DFT results

1. orthorhombic NiPt in Pmc2₁, orthorhombic: DFT (r2SCAN) sizes of spin moments (with spin-orbit coupling, Ni) 0.97 μB, sizes of spin moments (with spin-orbit coupling, Pt) 0.33 μB, net spin moment (with spin-orbit coupling) 1.22 μB per formula unit
2. tetragonal Mg₄NiPt₁₅ in P4/mmm, tetragonal: DFT (r2SCAN) sizes of spin moments (with spin-orbit coupling, Ni) 0.91 μB
3. orthorhombic NaLiYb₂F₈ in Cmcm, orthorhombic: DFT (r2SCAN) sizes of spin moments (with spin-orbit coupling, Yb) 0.90 μB, net spin moment (with spin-orbit coupling) 1.83 μB per formula unit
4. monoclinic CsTlNbCl₆ in C2/c, monoclinic: r²SCAN+rVV10 sizes of spin moments (with spin-orbit coupling, Nb) 0.62 μB, net spin moment (with spin-orbit coupling) 1.00 μB per formula unit